Simulation summary

| crystal | space group | method | result |
|---|---|---|---|
| CoCuSb | P4/nmm, No. 129 | r2SCAN | Curie point Tc 553 K; T_ord (mean field) 796 K; paramagnetic Curie–Weiss temperature 796 K; spin-wave bandwidth 555 meV |
| monoclinic Y2SiO5(10-1) grown on scheelite-type ZrGeO4(112) | - | r2SCAN+rVV10 with HSE06 band edges | valence band offset of Y2SiO5 with respect to ZrGeO4 0.248 eV; conduction band offset of Y2SiO5 with respect to ZrGeO4 0.986 eV |
| HfNiCu | Cmcm, No. 63 | r2SCAN | magnitude of the Ni quadrupole coupling constant 8.67 MHz; frequency of the uppermost Ni NQR line 4.68 MHz; EFG Vzz (Cu) 5.76 ×10²¹ V/m²; EFG asymmetry parameter η at the Cu site 0.19; magnitude of the Cu quadrupole coupling constant 30.7 MHz; frequency of the uppermost Cu NQR line 15.4 MHz |
| Ba3Er2O5Cl2 | I4/mmm | r2SCAN | shortest Er–O bond length 2.10 Å; shortest Ba–O bond length 2.73 Å; shortest Er–Cl bond length 2.98 Å |